crystal  symmetry  system  theory  remark  result  expt.
MnFe2Co  Fm-3m  -  PBE  -  density ρ 8.22 g/cm3; energy above the convex hull of competing phases 128 meV/atom; atomization energy per atom 4.61 eV per atom; DOS at the Fermi level 1.00 per eV per atom  -
CdSnS2  P-4m2  keeping the CdZnS2 lattice  MS2  doubtful  density of electronic states g(E) within roughly 0.2 eV on either side of the Fermi level 0.219 states/eV per atom  -
Bi2ClF5  Cm  -  optB86b-vdW  -  calculated direct gap Eg^dir 4.09 eV  -
M'-YTaO4  P2/c  neutral Ta-on-Y antisite, 24-atom cell  PBE  doubtful  net spin magnetisation per cell 2 Bohr magnetons  -
TiMoN2  R-3m  -  PBE  -  V/N 9.9 Å³ per atom  -
L12 PtCu3  -  (111)-plane biaxial strain: -0.75%  SevenNet-l3i5 (machine-learned potential)  -  V/N 12.8 Å³ per atom  -
HgZn2S3  I-4m2  -  PET-OMat-S (machine-learned potential)  doubtful  Tr(κL)/3 at 300 K 2.973 W/m·K; in-plane (⊥ c) lattice thermal conductivity at 300 K 3.667 W/m·K; Tr(κL)/3 at 300 K with zero isotopic mass variance 3.047 W/m·K  -
LiO3Br  R3m  -  SevenNet-0 (machine-learned potential)  -  lowest optical-branch frequency at the BZ center (negative for an imaginary mode) -53.11 cm-1  -
SrNbO2N  P4mm  -  r2SCAN  -  density ρ 5.36 g/cm3; atomization energy per atom 6.27 eV per atom  -
InAl3P4  R3m  -  r2SCAN+rVV10  -  ΔEf -0.61 eV per atom  -
B3 AlP  -  -  HSE06  -  calculated bandgap energy 2.37 eV  band gap 2.42 eV (zincblende, 300 K, indirect)
AgHfF5  I-4  gap: HSE06, wavelength: 589, thickness: 500  PBEsol with independent particles and HSE06's gap, where absorption reaches 1 per μm  by direct transitions alone, 0.57 eV above the indirect gap  optical absorption edge taken at α = 1 μm⁻¹ 5.56 eV  -
Al2AsSb  P-4m2  (001)-plane biaxial strain: -1%  PBEsol  -  transverse elastic wave velocity in the polycrystal 2.877 km s⁻¹; Debye temperature from elastic constants 323.6 K  -
Ac2Ti3Si2O13  Cm  -  HSE06  -  calculated direct gap Eg^dir 4.71 eV  -
In8Te2Se3S3  P3m1  substitutional lead impurity at the indium site (Pb_In) (site 6 of 8), 12.5% Pb doping  PBE+D3(BJ)  doubtful: the moment doesn't fit the electron count, so bands are partly filled on this k-mesh  calculated electronic gap between occupied and empty levels 0.000 eV; calculated largest spacing between adjacent energy levels near the Fermi level 0.206 eV  -
Fe3Ti5O12  P1  -  r2SCAN+U  -  ΔEf -2.73 eV per atom  -